Simulation summary

Q: What does PET-OMat-S (machine-learned potential) give for TaNbCrFe (P4mm)?
A: The cell volume V (4 atoms) is 58.32 Å³.

Task: estimate the MACE-MPA-0 (machine-learned potential) result for orthorhombic HfSnO4 (Cmmm, orthorhombic).
Answer: cell volume V 152.3 Å³ and number of atoms in the cell 12

Q: What does r2SCAN give for Ga4P2AsSb (I-42m)?
A: The cell volume V is 365.2 Å³, the number of formula units Z is 2 and the volume per atom is 22.83 Å³.

Q: What does PBE give for wurtzite SnC?
A: The cell volume V (Z = 2) is 65.40 Å³ and the volume per atom is 16.35 Å³.

Task: estimate the RPBE result for D022 VAl3 (I4/mmm, tetragonal).
Answer: cell volume V 120.5 Å³ and number of formula units Z 2

Q: What does r²SCAN+rVV10 give for ottemannite Sn2S3 (Pnma, orthorhombic)?
A: The cell volume V (20 atoms) is 474.8 Å³.

Q: What does r2SCAN give for rhombohedral ScO2H (R-3m, rhombohedral)?
A: The cell volume V (hexagonal axes, 12 atoms) is 120.0 Å³.

Task: estimate the HSE12s result for BaPt4Au (P-6m2).
Answer: cell volume V 118.1 Å³ and number of formula units Z 1

Q: What does MACE-MPA-0 (machine-learned potential) give for AgLa2Y (P4mm)?
A: The cell volume V is 122.7 Å³ and the number of atoms in the cell is 4.

Q: What does HSE06+D3 give for hexagonal WSeS (P-6m2, hexagonal)?
A: The cell volume V (6 atoms) is 106.8 Å³.

Q: What does r2SCAN give for hexagonal Ir6Ge2Si (P-62m, hexagonal)?
A: The cell volume V is 126.2 Å³ and the number of formula units Z is 1.

Q: What does r2SCAN give for monoclinic MnNb35N18 (Cm, monoclinic)?
A: The cell volume V (Z = 2) is 1449 Å³.